{"formula": "kappa-phase Zr₉Mo₄Fe", "xc": "GGA-PBE", "unit-cell volume (Z = 2) [Å³]": 563.9}
{"formula": "barium calcium hafnium oxide (BaCaHf₂O₆)", "sg": "I4̄2m, tetragonal", "xc": "MACE-MPA-0 (machine-learned potential)", "unit-cell volume [Å³]": 279.9, "number of formula units Z": 2}
{"formula": "lutetium scandium cobalt silicide (LuScCoSi₂)", "sg": "C2/m, monoclinic", "xc": "r²SCAN", "unit-cell volume (Z = 4) [Å³]": 334.0}
{"formula": "Nb-V-W compound Nb₃VW₂", "sg": "P3m1, trigonal", "xc": "r²SCAN", "unit-cell volume (Z = 1) [Å³]": 98.49}
{"formula": "Zr-Co-Zn compound ZrCoZn", "sg": "P6̄2m, hexagonal", "xc": "r²SCAN", "remark": "doubtful: the cells may be in different spin or electronic states, so their differences needn't come from the stated change", "unit-cell volume (Z = 3) [Å³]": 136.5}
{"formula": "magnesium cadmium zinc nitride (Mg₄CdZnN₄)", "sg": "Cmmm, orthorhombic", "xc": "r²SCAN", "unit-cell volume (20 atoms) [Å³]": 332.0, "volume per atom [Å³]": 16.60}
{"formula": "lanthanum cobalt nickel phosphide (LaCoNiP₂)", "sg": "I4̄m2, tetragonal", "xc": "PET-OMat-S (machine-learned potential)", "unit-cell volume (Z = 2) [Å³]": 160.9, "volume per atom [Å³]": 16.09}
{"formula": "LaSbSc2O6", "sg": "R32", "xc": "GGA-PBEsol", "unit-cell volume (hexagonal axes) [Å³]": 386.1, "number of atoms in the cell": 30, "volume per atom [Å³]": 12.87}
{"formula": "CuPdAs", "sg": "P4/nmm", "xc": "r²SCAN", "unit-cell volume [Å³]": 89.34, "number of formula units Z": 2, "volume per atom [Å³]": 14.89}
{"formula": "scandium indium nitride (Sc₂InN₃)", "sg": "P4/nmm, tetragonal", "xc": "HSE06", "unit-cell volume [Å³]": 141.2, "number of formula units Z": 2, "volume per atom [Å³]": 11.76}
{"formula": "Au-Zn-Ga compound AuZn₂Ga", "sg": "P4/mmm, tetragonal", "xc": "r²SCAN", "unit-cell volume [Å³]": 63.84, "number of formula units Z": 1}
{"formula": "BIBO (BiB₃O₆)", "xc": "PET-OMAD-S (machine-learned potential)", "unit-cell volume (20 atoms) [Å³]": 233.0}
{"formula": "Rb2PbCdCl6", "sg": "P4/mmm", "xc": "GGA-PBE", "unit-cell volume (Z = 1) [Å³]": 340.8}
{"formula": "lanthanum gallium oxide (La₃GaO)", "sg": "P4/mmm, tetragonal", "xc": "r²SCAN", "unit-cell volume [Å³]": 122.0, "number of atoms in the cell": 5}
{"formula": "Sc-Ru-Al compound ScRuAl", "sg": "P6̄m2, hexagonal", "xc": "r²SCAN", "unit-cell volume [Å³]": 51.09, "number of formula units Z": 1}
{"formula": "PbSn4Se5", "sg": "I4/mmm", "xc": "GGA-PBE", "unit-cell volume [Å³]": 564.8, "number of atoms in the cell": 20, "volume per atom [Å³]": 28.24}
{"formula": "TiNb3C2", "sg": "P3m1", "xc": "LDA", "unit-cell volume (6 atoms) [Å³]": 79.69}
{"formula": "Ga₂OSe₂", "sg": "Cmc2₁, orthorhombic", "xc": "r2SCAN+rVV10", "unit-cell volume (20 atoms) [Å³]": 429.4, "volume per atom [Å³]": 21.47}
{"formula": "CdSn3S4", "sg": "P4mm", "xc": "LDA", "unit-cell volume [Å³]": 183.8, "number of atoms in the cell": 8}
{"formula": "cobalt bismuth sulfide (Co₃Bi₂S₂)", "sg": "C2/m, monoclinic", "xc": "MACE-MPA-0 (machine-learned potential)", "unit-cell volume [Å³]": 506.1, "number of formula units Z": 4}
{"formula": "magnesium platinum palladium antimonide (MgPt₄PdSb)", "sg": "P4/mmm, tetragonal", "xc": "HSE12+SOC", "unit-cell volume [Å³]": 116.8, "number of atoms in the cell": 7, "volume per atom [Å³]": 16.68}
{"formula": "L12 ScPd₃", "xc": "GGA-PBEsol", "unit-cell volume [Å³]": 61.24, "number of atoms in the cell": 4}
{"formula": "zinc nickel fluoride (ZnNiF₄)", "sg": "P1̄, triclinic", "xc": "r2SCAN+U", "unit-cell volume (12 atoms) [Å³]": 135.0}
{"formula": "cerussite (PbCO3)", "sg": "Pnma", "xc": "r²SCAN", "unit-cell volume (20 atoms) [Å³]": 270.0}
{"formula": "Sr2SH2", "sg": "P-3m1", "xc": "PET-MAD-S 1.6 (machine-learned potential)", "unit-cell volume [Å³]": 105.1, "number of formula units Z": 1}
{"formula": "Ti-Co-Cu-Al compound TiCoCuAl", "sg": "P4mm, tetragonal", "xc": "GGA-PBE", "unit-cell volume [Å³]": 52.66, "number of formula units Z": 1}
{"formula": "Ba-Mg-Ag-Zn compound BaMg₄AgZn₂", "sg": "R3̄m, rhombohedral", "xc": "r²SCAN", "unit-cell volume (hexagonal axes, Z = 3) [Å³]": 582.7, "volume per atom [Å³]": 24.28}
{"formula": "Heusler Ni₂TiGa", "sg": "Fm3̄m, cubic", "xc": "vdW-DF3-opt2", "unit-cell volume [Å³]": 200.2, "number of atoms in the cell": 16}
{"formula": "YAg", "sg": "R-3m", "xc": "r²SCAN", "unit-cell volume (hexagonal axes) [Å³]": 142.9, "number of atoms in the cell": 6}
{"formula": "B1 PbTe", "xc": "LDA", "unit-cell volume (Z = 4) [Å³]": 258.1, "volume per atom [Å³]": 32.26}
{"formula": "β-Ti", "xc": "GGA-PBE", "unit-cell volume [Å³]": 34.50, "number of atoms in the cell": 2}
{"formula": "beryllium palladium selenide (Be₃₅PdSe₃₆)", "sg": "Cm, monoclinic", "xc": "r²SCAN", "unit-cell volume [Å³]": 2602, "number of atoms in the cell": 144}